First-principles data

| formula | space group | functional | result |
|---|---|---|---|
| CsCl-type MgY | - | r2SCAN | conventional cell volume (Z = 1) 55.41 Å³; volume per atom 27.71 Å³ |
| MoPt2W | Pmm2 | PET-OMAD-S (machine-learned potential) | conventional cell volume 59.82 Å³; number of formula units Z 1 |
| Mo3Ta2V | P4/mmm | r2SCAN | conventional cell volume (6 atoms) 95.34 Å³; volume per atom 15.89 Å³ |
| Ga2LaNi | Cmmm | r2SCAN | conventional cell volume (Z = 4) 315.8 Å³ |
| Ca3Tm2Ge3O12 | Ia-3d | r2SCAN | conventional cell volume 2064 Å³; number of formula units Z 8; volume per atom 12.90 Å³ |
| AuHgSn8 | C222 | AM05 | conventional cell volume 518.2 Å³; number of atoms in the cell 20 |
| BiGe15Sb31SeZn16 | P1 | HSEsol | conventional cell volume 1783 Å³; number of atoms in the cell 64 |
| H4NiO10PdS2 | P-1 | MACE-MPA-0 (machine-learned potential) | conventional cell volume (18 atoms) 200.5 Å³ |